Computed values

Calculations on ScGe₂SbTe₅ (P3m1) with HSEsol yield a theoretical Eg of 0.7 eV. With PBEsol, we obtain for YTi₃B₂ (yttrium titanium boride) (P6/mmm) (remark: the magnetic order is undecided) a net magnetization of 0.1 Bohr magnetons per atom. Calculations on K₂Sr₃Si₈ (potassium strontium silicide) (C2) with the learned potential PET-MAD, at its own relaxed structure and not DFT's yield a MLIP-relaxed volume of 29.74 Å³ per atom, a MLIP formation energy (MLIP-relaxed structures) of -0.254 eV per atom and a ML-potential decomposition energy (negative if stable, all structures relaxed with the same potential) of 90 meV atom⁻¹. Calculations on 2H-SrNiO₃ with r²SCAN yield a clamped-ion dielectric permittivity ε(∞) of 5.72, a lowest zone-centre optical mode frequency of -46 cm⁻¹ and a frequency of the highest optical mode at the Γ point (LO–TO splitting included) of 680 cm⁻¹.